Calculated properties

According to HSE06, a pair made of Ga-site Zn and O-site N in monoclinic Ga₂O₃ (remark: N_O–Zn_Ga(+6) is lower with its parts further apart; N_O–Zn_Ga(+6) may not be converged) has a binding energy (positive if they attract) (Fermi level at the host's own trapped hole's level) of 1.28 eV.
According to HSE06, B on Mg's site next to N on O's site in MgO (Fm-3m) has a binding energy (positive if they attract) (Fermi level at mid-gap) of 2.10 eV and a binding energy (positive if they attract) (between neutral defects) of 5.35 eV.
According to HSE06, Al on Si's site next to B on Si's site in 3C-SiC (F-43m) (remark: Al_Si(0) may not be converged) has a binding energy (positive if they attract) (Al_Si(0) + B_Si(0) → Al_Si–B_Si(0)) of 0.40 eV.
At the HSE06 level, a pair made of a vacancy on the O sublattice and O-site C in monoclinic ZrO₂ shows a binding energy (positive if they attract) (C_O(-2) + v_O(+2) → C_O–v_O(0)) of 1.66 eV, a binding energy (positive if they attract) (C_O(-2) + v_O(+1) → C_O–v_O(-1)) of 0.95 eV and a binding energy (positive if they attract) (C_O(-2) + v_O(0) → C_O–v_O(-2)) of 0.26 eV.
According to r2SCAN, a pair made of In-site Zn and In-site Mg in cubic In₂O₃ has a binding energy (positive if they attract) (Mg_In(0) + Zn_In(0) → Mg_In–Zn_In(0)) of 0.72 eV and a binding energy (positive if they attract) (Mg_In(-1) + Zn_In(-1) → Mg_In–Zn_In(-2)) of -0.38 eV.
According to r2SCAN, F on O's site next to a vacancy of La in hexagonal La2O3 (P-3m1) (remark: the host may rearrange around F_O–v_La(+1); F_O–v_La can rearrange into a lower defect; the host may rearrange around v_La(0)) has a binding energy (positive if they attract) (F_O(+1) + v_La(0) → F_O–v_La(+1)) of 0.35 eV.
According to HSE06, Na on Cd's site next to a vacancy of Cd in zinc-blende CdTe (F-43m) has a binding energy (positive if they attract) (Fermi level at the valence band's top) of 0.66 eV, a binding energy (positive if they attract) (Fermi level at mid-gap) of 0.09 eV, a binding energy (positive if they attract) (Fermi level at the conduction band's bottom) of -0.62 eV and a binding energy (positive if they attract) (between neutral defects) of 0.66 eV.
At the HSE06 level, Ge on Y's site next to Si on Y's site in cubic Y2O3 (Ia-3) (remark: the host may rearrange around Ge_Y–Si_Y(+4)) shows a binding energy (positive if they attract) (Ge_Y(+1) + Si_Y(+2) + h⁺ → Ge_Y–Si_Y(+4)) of 0.51 eV.
At the PBE0 level, a pair made of Hf-site W and Hf-site Ca in monoclinic HfO₂ (P2₁/c) (remark: the host may rearrange around Ca_Hf–W_Hf(+2); the host may rearrange around Ca_Hf(0)) shows a binding energy (positive if they attract) (Ca_Hf(0) + W_Hf(+2) → Ca_Hf–W_Hf(+2)) of 0.26 eV.
At the HSE06 level, a pair made of Ge-site Al and Ge-site Al in quartz-type GeO₂ shows a binding energy (positive if they attract) (Al_Ge(-1) + Al_Ge(0) → Al_Ge–Al_Ge(-1)) of 0.58 eV and a binding energy (positive if they attract) (Al_Ge(-1) + Al_Ge(-1) → Al_Ge–Al_Ge(-2)) of -1.05 eV.
According to r2SCAN, a pair made of a vacancy on the Al sublattice and Al-site Mg in sapphire (Al₂O₃) (remark: Mg_Al–v_Al(-4) may not be converged; Mg_Al–v_Al can rearrange into a lower defect; v_Al can rearrange into a lower defect) has a binding energy (positive if they attract) (Mg_Al(-1) + v_Al(-3) → Mg_Al–v_Al(-4)) of -1.15 eV.
At the r2SCAN level, a pair made of a H interstitial and Ga-site Si in InGaZnO₄ (P2/m) (atomically ordered alloy) shows a binding energy (positive if they attract) (Si_Ga(+1) + H_i(+1) → Si_Ga–H_i(+2)) of -0.17 eV.
According to HSE06, a pair made of As-site S and Ga-site Be in CuAu-I ordered In₀.₅Ga₀.₅As (atomically ordered alloy) has a binding energy (positive if they attract) (Be_Ga(-1) + S_As(+1) → Be_Ga–S_As(0)) of 0.39 eV.